Computed values

Formula & Symmetry & Method & Conventional cell volume [Å³] & Number of formula units Z \\
\hline
rubidium carbonate (Rb2CO3) & P2_1/c & vdW-DF-cx & 427.0 & 4 \\